r²SCAN predicts that Li4Ca2MgSi2N6 (C2/m) has a modulus of elasticity in shear of 90.2 GPa, an elastic modulus of 212 GPa, a Poisson ratio of 0.18, a theoretical density of 2.82 g/cm3, a bulk modulus B of 104 GPa and an AU of 0.61.

r2SCAN+rVV10 with HSE06 band edges gives a lithium substitutional on calcium (Li_Ca) in Ca6Sb2AsP (P21/c, monoclinic) (site 4e at 0.37 0.05 0.25, in the growth that favours it most) (remark: further charges may be stable) a formation energy with the Fermi level at midgap of 1.06 eV.

r2SCAN+rVV10 with HSE06 band edges gives a hydrogen interstitial defect (H_i) in RbI3 (rubidium triiodide) (Pnma, orthorhombic) a zero-phonon line energy E_ZPL for capture of an electron by the defect with charge 0 of 1.38 eV, a dFC (electron capture, initial charge state 0) of 0.71 eV, a mean energy of the phonons coupled to electron capture by a center of charge 0 of 66 meV, a classical energy barrier to non-radiative electron capture by the defect in charge state 0 of 0.16 eV, a luminescence band maximum for radiative capture of an electron by the defect with charge 0 of 0.67 eV and a PL band width W(300 K) for electron capture by the 0 state of 0.55 eV.

r2SCAN+rVV10 predicts that Fm-3m BaS(100) on Fm-3m LiF(100) has an ideal work of separation (W_sep) of 0.36 J/m², a closest atomic contact across the interface of 2.56 Å and an interface dipole barrier of 0.21 eV.

WC predicts that Cd2MnS3 (P63mc, hexagonal) (+3% biaxial strain in the (11-20) plane, other dimensions held) (remark: not the ground state) has a largest single-site spin moment (m_max) of 4.590 μ_B.

r²SCAN predicts that LaNbNi2Sn2 (Pmn21, orthorhombic) has an E_above_hull of 52 meV/atom, a cohesive energy of the solid of 4.85 eV/atom, a theoretical density of 7.76 g/cm3 and a formation energy per atom including spin-orbit coupling of -0.488 eV/atom.

r²SCAN predicts that a disordered solid solution of Ba0.492Ca0.508O (Fm-3m, cubic) has a mixing energy per atom (ΔE_mix) of 105.5 meV/atom, a solid-solution interaction parameter W of 0.844 eV per shared site, a theoretical density of 4.92 g/cm3 and a (V − V_Vegard)/V_Vegard of 1.9 %.

r2SCAN+U gives Cs4RbNp3O12 (I4/mmm, tetragonal) a cell volume per atom of 18.2 Å3/atom.